Simulation summary

Q: What does r2SCAN give for Ta3C2 (R-3c)?
A: The volume of the conventional unit cell (hexagonal axes) is 383.4 Å³, the number of atoms in the cell is 30 and the volume per atom is 12.78 Å³.

Task: estimate the r2SCAN result for BaSrSn (F-43m).
Answer: unit cell volume (Z = 4) 558.0 Å³

Q: What does PBEsol give for Ca2AuSb (Fm-3m)?
A: The volume of the unit cell (Z = 4) is 405.5 Å³ and the volume per atom is 25.35 Å³.

Task: estimate the r2SCAN+rVV10 result for RbCuWTe4 (I-4).
Answer: volume of the conventional unit cell 463.3 Å³ and number of atoms in the cell 14